Calculated properties

| Formula | Symmetry | Theory | Long-wavelength refractive index | High-frequency dielectric constant ε∞ | Index of refraction at 589 nm | Static electronic birefringence | Birefringence at 589 nm | Abbe's number |
|---|---|---|---|---|---|---|---|---|
| trigonal Cs3PbMn2Cl9 | P-3m1 | r2SCAN+U+rVV10 shifted to the HSE06 gap | 1.83 | 3.35 | 1.87 | 0.005 | 0.005 | 28 |